Computed values

At the r²SCAN+rVV10 level, BaGeSi3O9 (space group P-6c2) shows a CB to CB+1 separation ΔE at the CBM k-point of 1.28 eV, a minimum energy spacing between the highest and second-highest valence bands near the band edge of 0.12 eV, an effective hole mass m_h* along the direction of smallest mass of 1.39 mₑ, a m_h* along the heaviest direction of 6.04 mₑ, a splitting between the spin-up and spin-down valence band maxima of 0.00 eV and an energy separation between the highest and second-highest valence bands at the VBM k-point of 0.23 eV.